With PET-OMAD-S (machine-learned potential), we obtain for AuAg (P-6m2) a volume of the unit cell of 33.52 Å³, a number of atoms in the cell of 2 and a volume per atom of 16.76 Å³. Calculations on K₄Mg₄As₂BiSb (I4mm, tetragonal) with GGA-PBEsol yield a volume of the unit cell of 700.9 Å³ and a number of formula units Z of 2.